Simulation summary

| Crystal | Symmetry | System | Functional | Remark | Result |
|---|---|---|---|---|---|
| BaGa2B2O7 | Cmcm, orthorhombic | - | DFT (r2SCAN) | without LO-TO splitting | highest optical phonon frequency at Γ 1386 cm-1 |
| Ta6RhIr | Pm-3, cubic | - | DFT (r2SCAN) | - | intrinsic resistivity at 300 K 20.0 μΩ cm |
| CsReCl6 | R-3m, rhombohedral | at 3 GPa | TASK | - | average DOS within approximately ±0.2 eV of the Fermi level 0.511 states/eV per atom; near-EF spin polarization 100 %; largest single-site spin moment (m_max) 1.911 μ_B |
| Mn2NbTe3 | P21/m | - | hybrid DFT (HSE06) | - | calculated band gap Eg 0.93 eV |
| FeSe2F2 | Cmmm, orthorhombic | - | r2SCAN+rVV10 | - | electric field gradient (EFG) Vzz at iron nuclei 1.68 ×10²¹ V/m²; asymmetry parameter η of the Fe EFG tensor 0.07 |
| NbRuPd2 | Pmma | 99Ru Mössbauer spectrum | DFT (r2SCAN) | - | Ru isomer shift relative to Ru metal -0.08 mm/s; ruthenium nuclear quadrupole coupling e²Qq -0.37 mm/s; electric field gradient (EFG) Vzz at ruthenium nuclei -4.78 ×10²¹ V/m²; asymmetry parameter η of the Ru EFG tensor 0.61 |
| AcZn2PN4 | I-42m, tetragonal | - | DFT (r2SCAN) | - | Zn 3d orbital occupancy per atom 9.9; barycentre of the filled part of the Zn 3d band referenced to the valence band edge Ev -6.54 eV; Ac 6d orbital occupancy per atom 1.6; barycentre of the filled part of the Ac 6d band referenced to the valence band edge Ev -3.75 eV; Ac 5f orbital occupancy per atom 0.5; barycentre of the filled part of the Ac 5f band referenced to the valence band edge Ev -3.24 eV |
| Ca2Y2TeSe3 | R-3m | - | DFT (r2SCAN) | - | formation energy -2.04 eV per atom |
| Be2Si2BiSb3 | C2, monoclinic | - | HISS+SOC | - | mh* (harmonic average over directions) 0.169 mₑ; E_mix (ref. BeSiSb2 and BeSiBi2, both I-42d) 1.510 meV atom⁻¹ |
| Cu2Al2Se3S | C2, monoclinic | Si substituting for Al | r2SCAN with HSE06 band edges | further charges may be stable | (+/-) charge transition level above the VBM 1.91 eV; (+/-) charge transition level below the CBM 0.56 eV |
| La5Al | C2/m, monoclinic | - | DFT (r2SCAN) | - | mean atomic volume 35.0 Å3/atom |
| La2Pd12P7 | P-3, trigonal | - | DFT (r2SCAN) | - | closest Pd–P contact distance 2.34 Å; closest La–P contact distance 3.12 Å |
| BaAgBiSe3 | P21/m | - | r2SCAN+rVV10 | - | calculated band gap Eg 1.17 eV |
| BN | F-43m, cubic | Cu substituting for B | the study of a defect (r2SCAN, along one configuration coordinate) | - | full width at half-maximum (FWHM) of the defect-related PL band at 300 K 0.53 eV; defect Huang-Rhys factor S 3.6 |
| CaTiP2O8 | C2/m | - | DFT (PBEsol) | - | mean atomic volume 12.2 Å3/atom |
| Si/Si0.625Ge0.375 on Si(110) | - | - | HSE06 with spin–orbit coupling | - | conduction band offset ΔEc (positive if lower in Si) 0.081 eV; valence band offset ΔEv (positive if lower in Si0.625Ge0.375) -0.408 eV; calculated Eg(Si) 1.123 eV; calculated Eg(Si0.625Ge0.375) 0.795 eV |
| FePtPaO6 | P-31c, trigonal | - | r2SCAN+U | - | mh (∥ ab) 5.2 mₑ; hole effective mass along the c axis 2.3 mₑ |
| Zn2CoWO6 | R3 | - | hybrid DFT (HSE06) | - | calculated minimum direct energy gap 3.36 eV; bandgap calculated with spin–orbit coupling (SOC) 3.27 eV |
| Sc4SiSb | C2/c | - | DFT (r2SCAN) | - | Sc 3d orbital occupancy per atom 1.9; EF-referenced center of mass of the occupied Sc 3d partial DOS -1.50 eV; Si 3p orbital occupancy per atom 3.2; EF-referenced center of mass of the occupied Si 3p partial DOS -2.93 eV; Sb 5s orbital occupancy per atom 1.6; EF-referenced center of mass of the occupied Sb 5s partial DOS -10.10 eV |
| Sc4CoIr2Zn | R-3m, rhombohedral | - | DFT (r2SCAN) | - | logarithmic volume derivative of the magnetic moment 1.71; bulk modulus of elasticity 130 GPa |
| alpha-Al2O3 | - | Si substituting for Al complexed with a missing O atom | hybrid DFT (HSE06) | Si_Al–v_O(-3) can rearrange into a lower defect; Si_Al–v_O can rearrange into a lower defect | (2-/3-) charge transition level above the VBM 7.44 eV; (2-/3-) charge transition level below the CBM 0.66 eV |
| RaAlInTe4 | I222, orthorhombic | -1.2% uniaxial strain along [100] | DFT (PBEsol) | - | lowest Γ-point phonon frequency excluding acoustic modes (imaginary reported as negative) 20.11 cm-1 |
| Dy3WO6(BO3) | P6_3, hexagonal | - | DFT (r2SCAN) | - | C11 232 GPa; C12 91.0 GPa; C13 87.1 GPa; C33 255 GPa; C44 60.7 GPa |
| SrYb(OH)2Cl2 | P3m1 | - | DFT (r2SCAN) | - | in-plane electron effective mass m*ab 0.44 mₑ; electron effective mass along c 0.46 mₑ |